Computed values

1. KPbCoCl5 (C2/c): HSE06 size of the largest magnetic moment inside any cobalt atomic sphere 2.61 μB
2. hexagonal Sr₃(BO₃)As (P6₃/mmc, no. 194), negative charge carriers (e⁻): HSE06+SOC maximum power factor divided by relaxation time at room temperature with a Seebeck coefficient magnitude of at least 100 μV/K 2.1 ×10¹⁰ W/(m K² s)